First-principles data

We ran SevenNet-0 (machine-learned potential) on Mn<sub>3</sub>Si [P6<sub>3</sub>/mmc] (remark: not the ground state) and found that its unit cell volume (8 atoms) is 89.58 Å³. When L21 VNi<sub>2</sub>Al is calculated with HISS, the unit cell volume is 187.1 Å³ and the number of formula units Z is 4. We ran PBEsol on SrAuSi<sub>3</sub> [I4mm] and found that its unit cell volume is 190.1 Å³, its number of formula units Z is 2 and its volume per atom is 19.01 Å³. When SrSnF<sub>6</sub> [R-3m] is calculated with MACE-MPA-0 (machine-learned potential), the unit cell volume (hexagonal axes) is 352.7 Å³ and the number of formula units Z is 3. We ran optB88-vdW on ordered K<sub>0.5</sub>Na<sub>1.5</sub>O [Imma] and found that its unit cell volume (24 atoms) is 452.2 Å³ and its volume per atom is 18.84 Å³. We ran MACE-MPA-0 (machine-learned potential) on Cd<sub>2</sub>ZrTiO<sub>4</sub>S<sub>2</sub> [I4mm] and found that its unit cell volume (20 atoms) is 331.0 Å³ and its volume per atom is 16.55 Å³. We ran r2SCAN on PdPb<sub>2</sub> [I4/mcm] and found that its unit cell volume (12 atoms) is 283.6 Å³ and its volume per atom is 23.63 Å³. We ran r²SCAN+U on Mg<sub>2</sub>FeSbO<sub>6</sub> [R3] and found that its unit cell volume (hexagonal axes) is 317.1 Å³ and its number of atoms in the cell is 30.